Simulation summary

* TaPd5 (Cmmm, orthorhombic): r²SCAN unit cell volume 182.0 Å³, number of atoms in the cell 12
* zinc-blende AlAs (F-43m): r2SCAN+D3(BJ) volume of the unit cell (Z = 4) 181.1 Å³
* tetragonal RbCrF3 perovskite: r2SCAN+U cell volume V 307.0 Å³, number of atoms in the cell 20, volume per atom 15.35 Å³
* LiAu7 (Fm-3m): r²SCAN cell volume 546.6 Å³, number of atoms in the cell 32
* ScMn2Co2Ni2SnSb2 (I-4m2): r²SCAN volume of the conventional unit cell (Z = 2) 322.2 Å³
* rock salt SrPo: PBEsol+D3 volume of the conventional unit cell (Z = 4) 300.7 Å³, volume per atom 37.59 Å³
* SrCu2F6 (C2/m, monoclinic): PBEsol volume of the conventional unit cell 263.6 Å³, number of atoms in the cell 18
* Ag3PS4 (Pmn21, orthorhombic): PET-OMat-S+D3(BJ) (machine-learned potential) volume of the unit cell 329.4 Å³, number of formula units Z 2